Calculated properties

## Al7 Ir1 in Cmmm
PET-OMAD-S (machine-learned potential) results
cell volume (16 atoms): 239.9 Å³
volume per atom: 15.00 Å³

## PbLaO2Cl in C2/m
r²SCAN results
cell volume (20 atoms): 405.6 Å³

## Br4 Sb2 Zn5 in P31m
r²SCAN+rVV10 results
cell volume (11 atoms): 334.1 Å³

## Mo5 S6 in P-31c
OFR2 results
cell volume (Z = 2): 335.6 Å³
volume per atom: 15.26 Å³

## In2PAs in R-3m
r²SCAN results
cell volume (hexagonal axes): 658.3 Å³
number of formula units Z: 6

## Bi1 Cu1 O1 Te1 in P4/nmm
r²SCAN+D4 results
cell volume: 154.2 Å³
number of formula units Z: 2
volume per atom: 19.27 Å³

## Ga1 La1 Se2 in Pmc21
r²SCAN+rVV10 results
cell volume (8 atoms): 197.3 Å³
volume per atom: 24.66 Å³

## Ca2 O5 Rb1 Ta1 in Immm
r²SCAN results
cell volume: 263.1 Å³
number of formula units Z: 2

## Rb3NaAu2P2 in Pm
PET-MAD-S 1.6 (machine-learned potential) results
cell volume: 234.0 Å³
number of formula units Z: 1

## Ga2 Mg1 Ni2 Y1 in P-3m1
r²SCAN results
cell volume: 99.29 Å³
number of formula units Z: 1

## La3 Mg7 Sn4 in C2/m
r²SCAN+rVV10 results
cell volume (28 atoms): 726.9 Å³

## Be1 Mn2 Si3 in I41md
r²SCAN results
cell volume (Z = 4): 252.2 Å³
volume per atom: 10.51 Å³

## SrScAgTe3 in Cmcm
PET-OMAD-S (machine-learned potential) results
cell volume (24 atoms): 670.5 Å³
volume per atom: 27.94 Å³

## MgCuAlTe3 in Cm
PET-OMat-S+D3(BJ) (machine-learned potential) results
cell volume: 345.1 Å³
number of atoms in the cell: 12

## Ni1 Pt1 Si2 in Pmc21
GGA-PBEsol results
cell volume: 106.6 Å³
number of formula units Z: 2

## B1 Br4 Na1 in Cmcm
PBE+D3(BJ) results
remark: doubtful: it relaxed to a cell whose proportions differ from the given one's by over 8%
cell volume: 684.7 Å³
number of formula units Z: 4
volume per atom: 28.53 Å³

## Bi1 Ca4 O1 Sb1 in I4mm
SevenNet-0+D3(BJ) (machine-learned potential) results
cell volume (Z = 2): 353.8 Å³
volume per atom: 25.27 Å³

## Hf15 O32 Ti1 in Cm
r²SCAN results
cell volume: 944.6 Å³
number of formula units Z: 2

## Mg1 N4 Si2 Zn1 in P21
HSE results
cell volume: 166.9 Å³
number of formula units Z: 2
volume per atom: 10.43 Å³

## Br3 Cs1 Li2 in P-4m2
GGA-PBEsol results
cell volume (6 atoms): 173.8 Å³
volume per atom: 28.96 Å³

## Cu2 Se3 Si1 in Imm2
GGA-PBEsol results
cell volume (Z = 2): 243.7 Å³
volume per atom: 20.31 Å³

## Ba1 Cl1 Se2 Y1 in P4/mmm
r²SCAN results
cell volume (Z = 1): 157.4 Å³
volume per atom: 31.49 Å³

## As1 K1 Mg1 in P4/nmm
r²SCAN+rVV10 results
cell volume (6 atoms): 158.0 Å³

## Ag1 Cr1 Pt2 in P4/mmm
BEEF-vdW results
cell volume (4 atoms): 62.89 Å³
volume per atom: 15.72 Å³

## Ag1 Cu3 I4 in P-43m
GGA-PBE results
cell volume: 243.3 Å³
number of formula units Z: 1
volume per atom: 30.41 Å³

## As5 Ga1 In4 in Imm2
SevenNet-0 (machine-learned potential) results
cell volume: 568.4 Å³
number of formula units Z: 2
volume per atom: 28.42 Å³

## Te3 Tl5 in I4/mcm
r²SCAN+rVV10 results
cell volume: 1015 Å³
number of atoms in the cell: 32
volume per atom: 31.72 Å³

## cubic BaSnO3 in Pm-3m
r²SCAN+D3(BJ) results
cell volume: 69.89 Å³
number of formula units Z: 1

## Ir1 Lu4 O12 Sc2 in P1
MACE-MPA-0 (machine-learned potential) results
cell volume (Z = 1): 236.8 Å³
volume per atom: 12.46 Å³

## B3 La2 O9 Y1 in C2/c
r²SCAN results
cell volume (60 atoms): 722.4 Å³

## Rh2AgIn in P4/mmm
PET-OMat-S (machine-learned potential) results
cell volume: 65.92 Å³
number of formula units Z: 1

## Bi1 Cs1 O6 Sn2 in P4/mmm
GGA-PBE results
cell volume (Z = 1): 183.8 Å³